## B₃InN₃P (R3m)
HSE06 results
cell volume (hexagonal axes, Z = 3): 228.5 Å³
volume per atom: 9.522 Å³

## LaRuSi₂ (Cmcm)
r²SCAN results
cell volume (Z = 4): 310.8 Å³

## La₂O₄Pd (Cmce)
SevenNet-l3i5 (machine-learned potential) results
cell volume (28 atoms): 428.2 Å³
volume per atom: 15.29 Å³

## CaO₆SnTi₂ (P4mm)
optB88-vdW results
cell volume: 126.2 Å³
number of atoms in the cell: 10